Calculated properties

MACE-MPA-0 (machine-learned potential) predicts that Zn3PbSe4 (Pm-3m) has a cell volume V of 177.8 Å³, a number of atoms in the cell of 8 and a volume per atom of 22.23 Å³.

PBEsol predicts that Ga3SnCN3 (Pm) has a conventional cell volume (Z = 1) of 100.5 Å³.

GFN1-xTB (tight binding) gives GaB3N3P (Amm2) (remark: doubtful: it relaxed to a cell whose proportions differ from the given one's by over 8%) a cell volume of 222.7 Å³, a number of formula units Z of 2 and a volume per atom of 13.92 Å³.

r²SCAN gives Cs2Na2HgAs2 (R-3m) a unit cell volume (hexagonal axes) of 805.5 Å³, a number of formula units Z of 3 and a volume per atom of 38.36 Å³.

r²SCAN predicts that MoPtNi2 (I-4m2) has a cell volume V of 102.6 Å³ and a number of atoms in the cell of 8.

HSE06 predicts that In2Ga2STe5 (Cm) has a cell volume of 661.1 Å³, a number of atoms in the cell of 20 and a volume per atom of 33.06 Å³.

SevenNet-0 (machine-learned potential) predicts that IrAgCuIn (Pmmm) has a unit cell volume (4 atoms) of 64.94 Å³.

PBE+D3(BJ) gives chalcopyrite cadmium germanium arsenide a unit cell volume of 407.3 Å³ and a number of atoms in the cell of 16.